DFT results

Compound; Symmetry; System; experimental value; Functional; Remark; Result
amorphous Zn54Ga46 oxide; -; -; -; r2SCAN+rVV10; a learned potential made the glass; "isochoric specific heat capacity from harmonic phonons at 100 K 0.226 J/(g K); isochoric specific heat capacity from harmonic phonons at 150 K 0.323 J/(g K); isochoric specific heat capacity from harmonic phonons at 200 K 0.397 J/(g K); isochoric specific heat capacity from harmonic phonons at 250 K 0.453 J/(g K); isochoric specific heat capacity from harmonic phonons at 300 K 0.493 J/(g K); isochoric specific heat capacity from harmonic phonons at 400 K 0.545 J/(g K)"
ZrSnO4; Cmmm; -; -; r2SCAN; -; "electron DOS mass mde 0.41 m0; effective density of states at the conduction band edge at 300 K 6.5e+18 per cm³; E_CB2 − E_CB1 2.07 eV; mh* 1.8 m0; mh* (DOS) 1.8 m0; VB effective density of states at 300 K 5.9e+19 per cm³"
Mn2Ir; Cmcm; -; -; r2SCAN; -; magnetic moment per atom 0.00 μB per atom
IrNi5; P-62m; +0.75% biaxial strain in the (0001) plane; -; MACE-MPA-0 (machine-learned potential); -; atomic volume 11.7 Å3/atom
FrRbSeO3; P-3m1; -; -; r2SCAN; -; valence-band separation Ev1 − Ev2 0.00 eV
Sr2Cu2ZnO2S2; I4/mmm; -; -; r2SCAN; -; "B/G ratio 1.84; P-wave velocity VP 5.29 km/s; transverse acoustic velocity 2.97 km/s; average sound speed v_avg 3.31 km/s; θD 393 K; minimum lattice contribution to the thermal conductivity 1.0 W m⁻¹ K⁻¹"
K2NpHfO6; Fm-3m; -; -; r2SCAN; -; electron band mass 4.10 m0
Ra3Mo2O6N2; R-3m; -; -; r2SCAN; -; "basal-plane hole effective mass 14 m0; hole effective mass along the c axis 3.1 m0"
BaAs2Te2Se6; P-1; (110) surface, 4.3 Å film; -; HSE06; -; theoretical direct band gap 1.842 eV
GdIrGe2; Immm; -; -; r2SCAN; -; magnetic moment per atom 0.00 μB per atom
LBO (LiB3O5); -; single point on the r2SCAN geometry; band gap = 7.75 eV (298 K, direct); PBE0; -; theoretical minimum direct band gap 9.11 eV
HfZr4Se10; P-3m1; -; -; rVV10; -; formation energy -1.31 eV atom⁻¹
Ge7C3; Imm2; -; -; PBEsol; -; density of states N(E) averaged over approximately EF ± 0.2 eV 0.145 states/eV per atom
Mg2Ni3Ga2; R-3m; -; -; r2SCAN; -; "Ni 3d orbital occupancy per atom 9.0; band center ε_3d − EF of occupied Ni states -1.76 eV; Ga 4s orbital occupancy per atom 1.3; band center ε_4s − EF of occupied Ga states -6.70 eV; Ga 4p orbital occupancy per atom 2.6; band center ε_4p − EF of occupied Ga states -3.32 eV"
Cd2B2O5; P-1; Ge on B's site, site 2i at 0.33 0.33 0.66, in the growth that favours it most; -; r2SCAN with HSE06 band edges; -; "formation energy at the VBM for charge state 0 2.14 eV; formation energy at the VBM for charge state -1 4.99 eV"
Pb2GeSSe2; Imm2; -; -; PBEsol; -; atomic volume 25.2 Å3/atom